ScYSe3 (No. 11); PBEsol; unit cell volume: 256.7 Å³; number of atoms in the cell: 10
CdIn2GeP4 (I-4); r2SCAN+rVV10; cell volume: 381.3 Å³; number of atoms in the cell: 16; volume per atom: 23.83 Å³
Au2PdCuIn2 (C2); r²SCAN; cell volume (Z = 2): 214.1 Å³
CaTlO6Br (No. 149); MACE-MPA-0 (machine-learned potential); unit-cell volume: 127.7 Å³; number of formula units Z: 1
HgIn3Br3 (R-3); r2SCAN+rVV10; cell volume V (hexagonal axes): 1365 Å³; number of atoms in the cell: 42
CsK2Tl2H5 (C2/m); PBEsol; volume of the unit cell (20 atoms): 428.8 Å³
hcp Cd (No. 194); PBEsol; volume of the unit cell (2 atoms): 41.68 Å³
LiPaP2 (No. 60); r²SCAN; conventional cell volume: 331.4 Å³; number of atoms in the cell: 16
Sr2IrO5 (No. 62); r2SCAN+rVV10; conventional cell volume: 426.2 Å³; number of formula units Z: 4
FrGaS2 (No. 15); PBEsol; volume of the conventional unit cell (Z = 4): 497.4 Å³
AuMnS2 (No. 166); PBEsol; unit-cell volume (hexagonal axes): 197.1 Å³; number of formula units Z: 3; volume per atom: 16.43 Å³
CrTa2O6 (P21/c); r2SCAN+U+rVV10; unit cell volume: 207.0 Å³; number of atoms in the cell: 18
TlHClF (Ima2); PBEsol; volume of the conventional unit cell: 324.1 Å³; number of atoms in the cell: 16
Mn2SiGe (No. 4); PBE; unit cell volume: 97.99 Å³; number of formula units Z: 2
K2CuNbS4 (C2); r²SCAN; cell volume V (Z = 2): 422.6 Å³
AgAlSe2 (R-3m); r²SCAN; unit cell volume (hexagonal axes, Z = 3): 278.1 Å³